DFT results

TiPtCoAl (F-43m) by GGA-PBEsol (remark: not the ground state) -> total magnetization 1.62 μB per formula unit
MnCu3 (P63/mmc) by r²SCAN -> total magnetization 0.00 μB per formula unit
BaMnSbSe4 (Pnnm) by r²SCAN -> total magnetization 0.00 μB per formula unit
U2Mn3Si (P63/mmc) by r²SCAN -> total magnetization 2.63 μB per formula unit
Ca2NiVO6 (Fm-3m) by r²SCAN (remark: another spin order may be lower) -> total magnetization 1.0 μB per formula unit
Mn2Hg3Se2Te3 (C2/m) by LDA (remark: another spin order may be lower) -> total magnetization 5.89 μB per formula unit
SrZnAl2S5 (Pna21) by r²SCAN -> total magnetization 0.00 μB per formula unit
Cs2KCoF6 (Fm-3m) by LDA+U (remark: other calculations of this phase find no net moment) -> total magnetization 4.0 μB per formula unit
VMoO5 (P4/n) by rVV10 (remark: other calculations of this phase find no net moment) -> total magnetization 0.99 μB per formula unit
NaGdO2 (R-3m) by HLE17 (remark: other calculations of this phase find no net moment) -> total magnetization 7.0 μB per formula unit
Nd2NiMnO6 (P21/c) by r²SCAN+U (remark: 4f moments left out) -> total magnetization 5.0 μB per formula unit
CuHg2InSe4 (Cm) by r²SCAN -> total magnetization 0.00 μB per formula unit
Rb2LiFeF6 (Fm-3m) by r²SCAN -> total magnetization 0.00 μB per formula unit
MgCo4B4 (Cmme) by r²SCAN -> total magnetization 0.00 μB per formula unit
Mn2Te3 (P-31c) by r²SCAN -> total magnetization 8.02 μB per formula unit
MnRh6Co (P-6m2) by GGA-PBE -> total magnetization 0.35 μB per formula unit
Sc2Se2S (Fddd) by r²SCAN+rVV10 -> total magnetization 0.00 μB per formula unit
monoclinic Fe4Al13 by rVV10 -> total magnetization 0.00 μB per formula unit
Li2MnCrF7 (Imma) by PBE+U (remark: another spin order may be lower) -> total magnetization 8.00 μB per formula unit
SrCuBr4 (I4/mcm) by HSE (remark: another spin order may be lower) -> total magnetization 1.00 μB per formula unit
In2O3 (Pnma) by r²SCAN -> total magnetization 0.00 μB per formula unit
VW3O8 (Immm) by mBEEF -> total magnetization 0.00 μB per formula unit
RbNaAu5 (R-3m) by r²SCAN -> total magnetization 0.00 μB per formula unit
LiRhS2 (R-3m) by r²SCANh -> total magnetization 0.00 μB per formula unit